Cd4Te3Se (space group P-43m, cubic) by r2SCAN's bands fitted to HSE06's (with spin-orbit coupling) -> Eg of the adopted band structure in HSE06 with spin-orbit interaction 1.17 eV
As2Te2Se (space group P21/c, monoclinic), temperature: 600, bands: hse06, carriers: electrons, doping: 19 by r2SCAN's bands fitted to HSE06's (with spin-orbit coupling) -> Eg of the adopted band structure in HSE06 with spin-orbit interaction 0.87 eV